{"formula": "orthorhombic Pb5ZrTi4O15 (PZT 20/80)", "sg": "#35", "case": "Ti on the Zr site", "xc": "DD-RSH-CAM", "E(−/0) - E_VBM [eV]": 3.58}
{"formula": "trigonal In2Bi2Se5", "sg": "#164", "xc": "r2SCAN+rVV10", "energy of exfoliation [meV/Å^2]": 19.2, "E_exfoliation [meV atom⁻¹]": 32, "N(E_F) of the monolayer [per eV per atom]": 0.14, "VB–CB overlap (monolayer) [eV]": 0.29, "Φ_monolayer [eV]": 4.78}
{"formula": "B2 ruthenium monosilicide", "case": "isolated Ba solute atom", "xc": "DFT-r2SCAN", "remark": "it replaces Si; with a chemical potential of -1.3 eV for the replaced atom", "dissolution energy from the elemental solute [eV]": 4.94}
{"formula": "orthorhombic ZnCoSc", "sg": "#74", "case": "under biaxial strain of -1% in the (100) plane", "xc": "DFT-r2SCAN", "first-shell Co bond distance (max.) [Å]": 2.987, "out-of-plane strain ε_⊥ for the (100) orientation [%]": 1.054}
{"formula": "tetragonal GaSc", "sg": "#123", "xc": "DFT-r2SCAN", "nearest-neighbour bond length d(Sc–Ga) [Å]": 2.93}
{"formula": "monoclinic BeAs2", "sg": "#15", "case": "at 8 GPa", "xc": "TM", "computed bandgap [eV]": 0.4}
{"formula": "rhombohedral Cu (copper)", "sg": "#166", "case": "(0001) face, terminated by Cu over Cu", "xc": "DFT-r2SCAN", "work function [eV]": 4.8, "observed": "Cu (Fm-3m): work function = 4.7 eV (photoelectric)"}
{"formula": "trigonal ZnFe9Ge2", "sg": "#164", "case": "double counting: fixed, bands: pbesol, kelvin: 600", "xc": "PBEsol+DMFT at 600 K with a fixed double counting", "smaller of the magnetic-ion shares of the valence and conduction band edge states in DMFT, taken as 0 when no gap exists or a wide band sets it [%]": 0.00, "DMFT lasting moment m averaged over the Fe sites [μ_B]": 1.53}
{"formula": "monoclinic LiK2F4", "sg": "#12", "xc": "DFT-r2SCAN", "total magnetic moment per atom [μB/atom]": 0.1}
{"formula": "monoclinic Ni3CrP4", "sg": "#6", "xc": "DFT-r2SCAN", "maximum local spin magnetic moment μ_spin within a sphere [μ_B]": 1.24}
{"formula": "orthorhombic InY2Ge", "sg": "#38", "case": "keeping the La2InGe lattice", "xc": "DFT-PBEsol", "ρ(300 K) [micro-ohm cm]": 54}
{"formula": "Pd9Pt2Zn", "sg": "P4/mmm", "xc": "DFT-r2SCAN", "single-crystal elastic constant C11 [GPa]": 236, "single-crystal elastic constant C12 [GPa]": 173, "single-crystal elastic constant C13 [GPa]": 169, "single-crystal elastic constant C33 [GPa]": 235, "single-crystal elastic constant C44 [GPa]": 76.7, "single-crystal elastic constant C66 [GPa]": 86.9}
{"formula": "trigonal GaCoCuF6", "sg": "#163", "xc": "r2SCAN+U", "distance to the convex hull [meV atom⁻¹]": 122, "mass per unit volume [g/cm^3]": 4.71}
{"formula": "orthorhombic CuPd2Zr", "sg": "#59", "xc": "DFT-r2SCAN", "zz component of the Zr electric-field-gradient tensor in its principal axis system [×10²¹ V/m²]": 4.38, "asymmetry parameter of the electric field gradient at Zr": 0.02, "magnitude of the Zr quadrupole coupling constant [MHz]": 18.6, "highest nuclear quadrupole resonance frequency of zirconium [MHz]": 5.59, "zz component of the Pd electric-field-gradient tensor in its principal axis system [×10²¹ V/m²]": -2.97, "asymmetry parameter of the electric field gradient at Pd": 0.56}
{"formula": "orthorhombic CrCa3N4", "sg": "#61", "xc": "r2SCAN shifted to the HSE06 gap", "index of refraction along a at a wavelength of 589 nm": 2.63, "n_b(589 nm)": 2.67, "refractive index at 589 nm for light polarized along c": 2.71}
{"formula": "tetragonal Ni2ZrP2", "sg": "#139", "xc": "DFT-PBEsol", "frequency of the lowest Γ-point optical mode (negative values denote imaginary frequencies) [cm^-1]": 158.5}
{"formula": "tetragonal MoSrSe4", "sg": "#141", "xc": "DFT-HSE06", "atomic volume [Å³ per atom]": 33}
{"formula": "monoclinic InIr2Ba2", "sg": "#15", "xc": "DFT-r2SCAN", "remark": "metallic, and in good metals electrons carry most of the heat", "B/G": 2.39, "longitudinal sound velocity [km/s]": 3.17, "transverse wave speed c_T [km/s]": 1.65, "mean sound velocity v_m [km/s]": 1.84, "Debye temp. [K]": 182, "minimal lattice thermal conductivity (k_min) [W m⁻¹ K⁻¹]": 0.40}
{"formula": "rhombohedral LiCsB2Cl8", "sg": "#148", "xc": "r2SCAN+rVV10 shifted to the HSE06 gap", "refractive index n (λ → ∞)": 1.70, "electronic dielectric constant": 2.90, "refractive index at 589 nm": 1.72, "double refraction at long wavelengths": 0.006, "birefringence at 589 nm": 0.006, "Abbe's number": 56}
{"formula": "orthorhombic AlLa", "sg": "#57", "xc": "DFT-r2SCAN", "shear modulus [GPa]": 34.8, "elastic modulus [GPa]": 86.1, "Poisson's ratio": 0.24, "mass per unit volume [g/cm^3]": 5.16, "bulk modulus under hydrostatic loading [GPa]": 54.3, "universal anisotropy factor A_U": 0.12, "observed": "AlLa (Cmcm): density = 5.145 g/cm³ (X-ray density)"}
{"formula": "trigonal RuRhBaO6", "sg": "#149", "case": "99Ru Mössbauer parameters", "xc": "DFT-r2SCAN", "chemical isomer shift of Ru relative to ruthenium metal [mm/s]": 0.20, "eQV_zz(Ru) [mm/s]": 0.07, "zz component of the Ru electric-field-gradient tensor in its principal axis system [×10²¹ V/m²]": 0.86, "asymmetry parameter of the electric field gradient at Ru": 0.00}
{"formula": "orthorhombic Mn2Ca3O7", "sg": "#36", "xc": "r2SCAN+U", "band-gap shift per unit pressure [meV/GPa]": 24.7, "computed derivative of the band gap with respect to ln V [eV]": -4.06, "computed direct-gap volume deformation potential a_V [eV]": -4.06, "logarithmic derivative of the magnetic moment with respect to volume": 0.50, "bulk modulus under hydrostatic loading [GPa]": 164}
{"formula": "monoclinic Pt5Ge", "sg": "#12", "xc": "DFT-r2SCAN", "free-carrier plasma energy without interband screening [eV]": 4.13, "minimum unscreened ħω_p over polarizations [eV]": 3.82, "Q_LSP (−ε′/ε″) at 633 nm": 0.39, "opaque-surface solar absorptance α_sol [%]": 33, "daylight transmission at 10 nm thickness [%]": 19, "mean ε2 over 800–2500 nm (interband only, no Drude term)": 62}
{"formula": "Na2BaNp2O7", "sg": "I4/mmm", "xc": "DFT-r2SCAN", "valence-band separation E_v1 − E_v2 within the VBM spin channel [eV]": 0.67}
{"formula": "Sc2PtAg", "sg": "Fm-3m", "xc": "DFT-r2SCAN", "single-crystal elastic constant C11 [GPa]": 162, "single-crystal elastic constant C12 [GPa]": 99.7, "single-crystal elastic constant C44 [GPa]": 45.7}
{"formula": "LaP6N12H4", "sg": "Aem2", "xc": "DFT-HSE06", "largest magnitude of the magnetisation integrated over one La-centred atomic sphere [μ_B]": 0.19}
{"formula": "triclinic Ir2Rh5Fe2", "sg": "#2", "xc": "DFT-r2SCAN", "formation energy [eV/atom]": -0.1}
{"formula": "tetragonal IrCo3Fe4", "sg": "#123", "xc": "DFT-r2SCAN", "magnetization [T]": 2.28, "spin polarization at E_F [%]": -43}
{"formula": "rhombohedral CuPd3Ca2", "sg": "#166", "xc": "DFT-r2SCAN", "4d-projected electron count per Pd site in the occupied bands": 9.6, "normalized first moment of the occupied Pd 4d projected density of states about E_F [eV]": -2.92, "3d-projected electron count per Cu site in the occupied bands": 9.8, "normalized first moment of the occupied Cu 3d projected density of states about E_F [eV]": -2.65}
{"formula": "Ti2FePtSb2", "sg": "I-42d", "case": "Ti vacancy, in the growth that favours it most", "xc": "r2SCAN with HSE06 band edges", "formation energy with the Fermi level at midgap [eV]": 1.08}
{"formula": "CsTlGeOS2", "sg": "C2/m", "xc": "r2SCAN+rVV10", "nearest-neighbour bond length d(Ge–O) [Å]": 1.83, "nearest-neighbour bond length d(Ge–S) [Å]": 2.15, "nearest-neighbour bond length d(Tl–S) [Å]": 2.85, "nearest-neighbour bond length d(Cs–O) [Å]": 3.22}
{"formula": "tetragonal InScLa14", "sg": "#123", "xc": "DFT-r2SCAN", "average Bader volume per La atom [Å3]": 35.1, "average Bader volume per Sc atom [Å3]": 27.3, "average Bader volume per In atom [Å3]": 41.3}